DFT results

r2SCAN gives hexagonal ZnTi4C3 (P63/mmc) an average Ti Bader charge of 1.65 e, an average Zn Bader charge of -0.87 e and an average C Bader charge of -1.91 e.

r2SCAN with HSE06 band edges gives Cr incorporated on the Ge sublattice in γ-Ge3N4 (Fd-3m) (8a position, fractional coordinates 0.12, 0.12, 0.12, equilibrated with the crystal's decomposition phases) (remark: further charges may be stable) a formation energy (charge +2, Fermi level at VBM) of -0.76 eV, a formation energy (charge +1, Fermi level at VBM) of 0.47 eV, a formation energy (charge 0, Fermi level at VBM) of 1.68 eV, a formation energy (charge -1, Fermi level at VBM) of 4.35 eV, a formation energy (charge -2, Fermi level at VBM) of 7.77 eV and a formation energy (charge -3, Fermi level at VBM) of 11.85 eV.

r2SCAN gives tetragonal CuPd4Ba2Sb3 (P-4m2) an electric field gradient (EFG) Vzz at barium nuclei of 2.03 ×10²¹ V/m², an EFG asymmetry (Ba) of 0.22, an unsigned quadrupole coupling constant (QCC) of Ba of 11.6 MHz, a highest zero-field quadrupole resonance frequency of the Ba nuclei of 5.85 MHz, an electric field gradient (EFG) Vzz at copper nuclei of 3.34 ×10²¹ V/m² and an EFG asymmetry (Cu) of 0.00.

r2SCAN+rVV10 predicts that Ba6CeO8 (Fm-3m) has a calculated energy gap of 2.57 eV.

r2SCAN predicts that tetragonal CuHf3 (P4/mmm) has a C11 of 200 GPa, a C12 of 63.4 GPa, a C13 of 95.0 GPa, a C33 of 166 GPa, a C44 of 60.7 GPa and a C66 of 51.6 GPa.

r2SCAN+rVV10 gives AlPSe2S2 (P1) a hull distance of 13 meV per atom, a cohesive energy of 3.71 eV per atom and a calculated density of 3.23 g/cc.

r2SCAN gives monoclinic PdIrCa4 (C2/c) a Re(ε) at 633 nm of -3.3 and an imaginary part of the relative permittivity at 633 nm of 12.

r2SCAN predicts that cubic SnInRh (F-43m) has an imaginary dielectric function ε2 (interband only) at 3 eV of 16 and an imaginary dielectric function ε2 (interband only) at 5 eV of 7.1.

PET-MAD-S 1.6+D3(BJ) (machine-learned potential) predicts that PbSi4C5 (I-4m2) has an atomic volume of 11.6 A^3/atom.

r2SCAN+SOC predicts that triclinic PbNa4O4 (P-1) has a r2SCAN Eg w/ SOC of 1.82 eV.

WC gives GeSi2 (I-4m2) a calculated energy gap of 0.45 eV.

r2SCAN+rVV10 gives Re2OF8 (C2/m) a hull distance of 90 meV per atom, a cohesive energy of 4.55 eV per atom, a calculated density of 5.83 g/cc and a heat of formation with spin-orbit effects included of -2.181 eV per atom.